Ba2CaAu3Sn4 (P-4m2) by r2SCAN => average Bader volume of Ba 28.2 Å^3, average Bader volume of Ca 14.8 Å^3, average Bader volume of Au 30.7 Å^3, average Bader volume of Sn 29.6 Å^3
ZnW$_2$O$_4$ (Fd$\bar{3}$m) by PET-MAD-S 1.6 (machine-learned potential) => wavenumber of the lowest-lying optical phonon at the Brillouin zone centre (negative if imaginary) -507.7 1/cm
InAlNi (F$\bar{4}$3m) by r2SCAN => calculated band gap 0.00 eV
Bi$_4$Sb$_2$Se$_4$Te$_5$ (Cm), 2D sheet, 1 layer by HSE06+D3 => cleavage energy E$_{cl}$ 0.23 J/m²
Sr3NbFe2S9 (P-3m1) by PBEsol+SOC => net spin moment 0.43 μ_B/atom
Ta$_5$Ti (Cmmm) by r2SCAN => Ti 3d PDOS at E$_F$ (states/eV/Ti atom) 1.37, Ta 5d PDOS at E$_F$ (states/eV/Ta atom) 1.03
ZnMg$_2$Si (Amm2) by r2SCAN => 450 nm reflectance 55 %, 550 nm reflectance 54 %, 633 nm reflectance 50 %, 650 nm reflectance 49 %
Mg$_6$LaCa$_5$ (Immm) by r2SCAN => unscreened free-carrier plasma energy ħω_p 3.29 eV, energy of the lowest-lying plasmon 9.96 eV, localised surface plasmon Q factor (−ε$_1$/ε$_2$) for 633 nm light 0.53, solar energy absorption of an opaque layer 34 %, daylight transmission at 10 nm thickness 40 %, hyperbolic bandwidth 0.00 eV
CdBeSSe (Cm) by DD-RSH-CAM => calculated minimum direct band gap 2.940 eV
Zn3BeTe4 (P-43m), electrons by HSE06 + spin-orbit coupling => peak relaxation-time-normalized power factor at 300 K with S at least 100 μV K⁻¹ in absolute value 16 ×10¹⁰ W/(m K² s)
ZnS2 (Pa-3) by r2SCAN + spin-orbit coupling => intrinsic carrier concentration at 900 K 3.4e+15 cm⁻³
ZrSe$_2$ (R$\bar{3}$m), at 600 K by r2SCAN+rVV10 => median v$_g$ of heat-carrying phonons along the direction of lowest κ 2.0 km/s, median lifetime of phonons carrying heat along the worst-conducting direction 28 ps
NaAsBr$_4$ (C2/c) by r2SCAN+rVV10 => mean atomic volume 29.5 Å^3/atom
ordered Mg$_{0.25}$Zn$_{0.75}$S (I$\bar{4}$2m) by r2SCAN => VB1–VB2 splitting 0.00 eV
PN2H (P212121) by r2SCAN => rms displacement of H along the a axis at 298 K 0.113 Å, H rms displacement from equilibrium along b, ⟨u_b²⟩^(1/2), at 298 K 0.179 Å, rms thermal displacement of H atoms parallel to c at 298 K 0.185 Å
MnNiNa$_2$O$_4$ (P2/m) by r2SCAN+U => average Bader volume of Na 7.5 Å^3, average Bader volume of Ni 8.9 Å^3, average Bader volume of Mn 6.9 Å^3, average Bader volume of O 12.4 Å^3
KPI$_4$ (C2) by HSE06 => calculated band gap 2.52 eV
HfTiNi2Cu2In2 (P-4m2), neutral Ti-on-Hf antisite, 32-atom cell, from the pure elements by r2SCAN+rVV10 => formation energy 0.26 eV
Ga$_{27}$As$_{26}$N (F$\bar{4}$3m) by r2SCAN shifted to the HSE06 gap => long-wavelength refractive index 3.35, high-frequency dielectric constant 11.2, RI at 589 nm 3.71, direct absorption onset at α = 1 μm⁻¹ 0.60 eV, calculated offset of the absorption onset above the band gap 0.03 eV, direct absorption onset at α = 10 μm⁻¹ 2.50 eV
RhNiGd$_2$B$_2$N$_2$ (P$\bar{4}$m2) by r2SCAN => minimum boron–nitrogen bond distance d$_{min}$ 1.47 Å, minimum nickel–boron bond distance d$_{min}$ 2.15 Å, minimum rhodium–boron bond distance d$_{min}$ 2.15 Å, minimum gadolinium–nitrogen bond distance d$_{min}$ 2.37 Å
InZnTi$_2$ (P4/mmm) by r2SCAN => logarithmic volume derivative of the magnetic moment 1.03, bulk modulus 106 GPa
Mn$_4$VHf (R3m) by r2SCAN => saturation magnetic polarisation J$_s$ 0.51 T, spin polarization P at the Fermi energy 9 %
CaYP7O20 (C2/c) by r2SCAN => mean onsite force constant of the calcium atoms 146 N/m, mean onsite force constant of the yttrium atoms 255 N/m, mean onsite force constant of the phosphorus atoms 1049 N/m, mean onsite force constant of the oxygen atoms 403 N/m
Al$_2$ZnPt$_5$ (Cmmm), (221) facet by RPBE => γ$_{surf}$ 1.33 J/m²